Calculated properties

DFT (r2SCAN) gives monoclinic Au2GeMoO6 [C2/m, monoclinic] a net moment per formula unit of 0.00 μB.
r2SCAN+U predicts that brownmillerite Sr2CoGaO5 [Pnma, orthorhombic] has a net moment per formula unit of 0.00 μB.
DFT (PBEsol) predicts that tetragonal DyPtSb [I-4m2, tetragonal] has a net moment per formula unit of 0.00 μB.
r2SCAN+rVV10 gives HfTaC2 [P4/nmm] a net moment per formula unit of 0.00 μB.
r2SCAN+rVV10 predicts that cubic ZnMn3Te4 [P-43m, cubic] has a net moment per formula unit of 0.00 μB.
SCAN+rVV10 gives monoclinic Cs2Fe2IBr5 [Cm, monoclinic] (remark: another spin order may be lower) a net moment per formula unit of 8.0 μB.
DFT (r2SCAN) gives cubic GdFe2 [Fd-3m, cubic] (remark: not the ground state) a net moment per formula unit of 11.08 μB.
DFT-LDA gives orthorhombic VWSe4 [Cmmm, orthorhombic] a net moment per formula unit of 0.32 μB.
hybrid DFT (HSE06) predicts that rhombohedral GdInS2 [R-3m, rhombohedral] (remark: another spin order may be lower) has a net moment per formula unit of 7.0 μB.
DFT (r2SCAN) gives In2AlN2 [P-4] a net moment per formula unit of 0.00 μB.
DFT (PBE) predicts that 4H-strontium manganite has a net moment per formula unit of 0.00 μB.
DFT (r2SCAN) predicts that monoclinic Ni(IO3)2 (nickel(II) iodate) [P2_1, monoclinic] has a net moment per formula unit of 0.00 μB.